crystal, space group, method, remark, result
TaNi2Be3, P6/mmm, DFT-r2SCAN, -, unit-cell volume (Z = 1) 62.34 Å³
alpha-AlF₃, R3̄c, DFT-PBE, doubtful, unit-cell volume (hexagonal axes) 278.5 Å³; number of formula units Z 6
TiSi3C4, P-4m2, PET-OMat-S (machine-learned potential), -, unit-cell volume (Z = 1) 89.55 Å³; volume per atom 11.19 Å³
SrAu2Al2, I4/mmm, DFT-r2SCAN, -, unit-cell volume 214.6 Å³; number of atoms in the cell 10
Ta-W compound TaW, Fd3̄m, DFT-PBEsol, -, unit-cell volume (16 atoms) 263.7 Å³; volume per atom 16.48 Å³
Rb₂HgRuF₆ (rubidium mercury ruthenium fluoride), Fm3̄m, SevenNet-l3i5 (machine-learned potential), -, unit-cell volume (Z = 4) 896.5 Å³
2H-BaNiO3, P63/mmc, MACE-MPA-0 (machine-learned potential), -, unit-cell volume (Z = 2) 136.7 Å³
HfV5, P-3m1, r²SCAN+SOC, -, unit-cell volume (6 atoms) 88.06 Å³
Sc₂RePt₃Si₄ (scandium rhenium platinum silicide), P4̄m2, HSE12, -, unit-cell volume 161.6 Å³; number of atoms in the cell 10; volume per atom 16.16 Å³
RbCrCl₄ (rubidium chromium chloride), P4/mmm, r²SCAN+U, -, unit-cell volume 173.2 Å³; number of formula units Z 1
CsRuBr6, R-3m, r²SCAN+rVV10, -, unit-cell volume (hexagonal axes) 829.7 Å³; number of formula units Z 3; volume per atom 34.57 Å³
In₂GaSe₂S, P3m1, SevenNet-l3i5+D3(BJ) (machine-learned potential), -, unit-cell volume (Z = 2) 322.3 Å³